Calculated properties

ScGaAlN3 [I4mm, tetragonal] was studied in GGA-PBEsol, where its volume of the conventional unit cell (12 atoms) equals 117.0 Å³.

Within LDA, Sc2AlIn2GaN6 [C2, monoclinic] is found to have a unit cell volume (Z = 2) of 255.7 Å³.

Within PET-OMAD-S (machine-learned potential), CsCl-type RuSi is found to have a volume of the conventional unit cell of 24.61 Å³ and a number of atoms in the cell of 2.

Within PET-OMat-S (machine-learned potential), KZn4Bi3 [P4/mmm, tetragonal] is found to have a volume of the unit cell of 234.8 Å³, a number of formula units Z of 1 and a volume per atom of 29.35 Å³.